Computed values

Task: estimate the Boltzmann equation in r2SCAN+U result for SrCu(SO3)2 (C2/c, #15).
Answer: relative contribution of phonon coherences to the lattice thermal conductivity at 300 K (BTE, r2SCAN+U) 12.18 % and mode-averaged phonon linewidth normalized by frequency at 300 K in r2SCAN with a Hubbard U correction 2.7 %

Q: What does Boltzmann equation in r2SCAN+U give for CaCu2O3 (Cmmm)?
A: The relative contribution of phonon coherences to the lattice thermal conductivity at 300 K (BTE, r2SCAN+U) is 7.51 % and the mode-averaged phonon linewidth normalized by frequency at 300 K in r2SCAN with a Hubbard U correction is 4.0 %.